GGA-PBEsol run on tetragonal Ti4Mn3Pd in P4/mmm, #123 finished: cell volume V = 106.5 Å³, number of atoms in the cell = 8
r2SCAN-L run on rhombohedral AlGaN2 in R3m, #160 finished: cell volume V (hexagonal axes) = 262.7 Å³, number of formula units Z = 6
EAM (force field) run on rhombohedral Ti2ZrMo2 in R-3m, #166 finished: cell volume V (hexagonal axes, Z = 3) = 262.3 Å³, volume per atom = 17.49 Å³
r2SCAN+rVV10 run on monoclinic AuAl15Bi8As8 in C2, #5 finished: cell volume V = 1720 Å³, number of atoms in the cell = 64
r²SCAN run on tetragonal Sc2PdPtSb2 in P-4m2, #115 finished: cell volume V (Z = 1) = 127.9 Å³
r2SCAN-L run on monoclinic Na2YLaTe4 in P2/m, #10 finished: cell volume V (Z = 1) = 264.3 Å³, volume per atom = 33.03 Å³
r²SCAN run on hexagonal Sc2BeSi3 in P6/mmm, #191 finished: cell volume V (12 atoms) = 188.0 Å³
r²SCAN run on CaMg5InGa in C2/c (remark: doubtful: the k-mesh, or the interpolation on it, may be too coarse) finished: cell volume V = 755.5 Å³, number of atoms in the cell = 32